Within r2SCAN meta-GGA, Pr2ZnPdO6 (P21/c) is found to have a mean Bader effective charge Q<sub>B</sub> of Pr of 2.23 e, a mean Bader effective charge Q<sub>B</sub> of Zn of 1.39 e, a mean Bader effective charge Q<sub>B</sub> of Pd of 1.42 e and a mean Bader effective charge Q<sub>B</sub> of O of -1.21 e.
intermetallic LaNb<sub>2</sub>Os<sub>2</sub> (I4/mmm) was studied in r2SCAN meta-GGA, where its mean Bader effective charge Q<sub>B</sub> of La equals 1.49 e, its mean Bader effective charge Q<sub>B</sub> of Nb equals 1.00 e and its mean Bader effective charge Q<sub>B</sub> of Os equals -1.75 e.
Within r2SCAN meta-GGA, Sm2O2S (P-3m1) is found to have a mean Bader effective charge Q<sub>B</sub> of Sm of 2.10 e, a mean Bader effective charge Q<sub>B</sub> of O of -1.40 e and a mean Bader effective charge Q<sub>B</sub> of S of -1.40 e.
Within r2SCAN meta-GGA, intermetallic SrCa<sub>3</sub>Mg (Pm-3m) is found to have a mean Bader effective charge Q<sub>B</sub> of Sr of 0.90 e, a mean Bader effective charge Q<sub>B</sub> of Ca of 0.68 e and a mean Bader effective charge Q<sub>B</sub> of Mg of -2.94 e.
Within r²SCAN+U, the magnesium vanadium oxide MgV<sub>6</sub>O<sub>15</sub> (P1) is found to have a mean Bader effective charge Q<sub>B</sub> of Mg of 1.79 e, a mean Bader effective charge Q<sub>B</sub> of V of 2.29 e and a mean Bader effective charge Q<sub>B</sub> of O of -1.03 e.
the manganese indium oxide Mn<sub>5</sub>In<sub>3</sub>O<sub>12</sub> (P1) was studied in r²SCAN+U, where its mean Bader effective charge Q<sub>B</sub> of Mn equals 1.81 e, its mean Bader effective charge Q<sub>B</sub> of In equals 1.97 e and its mean Bader effective charge Q<sub>B</sub> of O equals -1.24 e.
Within r2SCAN meta-GGA, the yttrium fluoride YF<sub>3</sub> (Cmcm) is found to have a mean Bader effective charge Q<sub>B</sub> of Y of 2.43 e and a mean Bader effective charge Q<sub>B</sub> of F of -0.81 e.
Within r2SCAN meta-GGA, the palladium tin antimonide Pd<sub>2</sub>Sn<sub>8</sub>Sb (P1) is found to have a mean Bader effective charge Q<sub>B</sub> of Pd of -0.71 e, a mean Bader effective charge Q<sub>B</sub> of Sn of 0.22 e and a mean Bader effective charge Q<sub>B</sub> of Sb of -0.30 e.